According to DFT-r2SCAN, the (111) face of Cr₅B₃ (I4/mcm) (treated as non-magnetic) has an E_surf of 3.84 J/m2. At the DFT-HSE06 level, the (100) face of ordered InP₀.₂As₀.₈ (I4/mmm) (7.9 Å thick film) (remark: doubtful: it includes the strain energy of another functional's geometry) shows an E_surf of 0.50 J/m2. According to r2SCAN+rVV10, the (010) face of Cs₄MgCd₅Te₈ (I222) has an E_surf of 0.34 J/m2. According to DFT-r2SCAN, the (010) face of La₃Ni₂In₇ (Cmmm) (treated as non-magnetic) has an E_surf of 0.66 J/m2. At the DFT-r2SCAN level, the (216) face of La₂ZrO₅ (Pnma) shows an E_surf of 0.96 J/m2. At the DFT-PBEsol level, the (010) face of BaWN₃ (C2/m) (7.7 Å thick film) shows an E_surf of 0.73 J/m2. At the DFT-r2SCAN level, the (107) surface of La3Rh4P4 (Immm) shows an E_surf of 1.07 J/m2. According to DFT-r2SCAN, the (100) face of RbIrNbO₆ (P2) has an E_surf of 0.77 J/m2. At the DFT-PBEsol level, the (100) face of YAu₂Ga₂ (P4/nmm) (10.6 Å thick film) shows an E_surf of 1.21 J/m2. According to DFT-r2SCAN, the (101) surface of Li2EuHfF8 (I-4) (remark: may be polar) has an E_surf of 0.55 J/m2. At the DFT-r2SCAN level, the (112̄0) face of Ag₃Cu₂Al₃ (P3m1) (4.3 Å thick film) shows an E_surf of 1.10 J/m2. At the DFT-r2SCAN level, the (103) face of AgCuHgGeTe₄ (I4̄) shows an E_surf of 0.33 J/m2.